Calculations on lanthanum on the strontium site in Sr4Nb2O9 in #176 (site 2b at 0 0 0) with r2SCAN with HSE06 band edges (remark: further charges may be stable) yield an emission linewidth at room temperature for hole capture by the 0 charge state of 0.67 eV.